* orthorhombic CuRhSr [Imma, no. 74]: r²SCAN mean atomic volume 18.5 A^3/atom
* monoclinic ZnCu<sub>2</sub>SiSe<sub>3</sub>S(11-1) [Cm, no. 8], terminated by half a plane of Zn, with S beneath and, on the other side, terminated by half a plane of Zn, with Se beneath: r²SCAN mean surface energy γ 0.53 J/m², average isotropic surface stress (positive = tensile) -0.4 N/m
* Co2IrSi [F-43m]: r²SCAN formation enthalpy -0.29 eV/atom
* CaO (calcium oxide), oxygen self-interstitial: r2SCAN with HSE06 band edges trap level E<sub>t</sub> − E<sub>v</sub> (+/0) 0.50 eV, trap depth E<sub>c</sub> − E<sub>t</sub> (+/0) 4.81 eV, trap level E<sub>t</sub> − E<sub>v</sub> (0/2-) 3.45 eV, trap depth E<sub>c</sub> − E<sub>t</sub> (0/2-) 1.86 eV